Calculated properties

| crystal | space group | theory | magnetic moment per formula unit [μB] |
|---|---|---|---|
| Rb₂AcOsO₆ | Fm3̄m, cubic | DFT-r2SCAN | 0.98 |
| ZnZrNb2O8 | C2/c | HSEsol | 0.00 |
| AgAuTeS3 | P21/m | DFT-r2SCAN | 0.00 |
| NiAs-type MnTe | - | DFT (LDA) | 0.00 |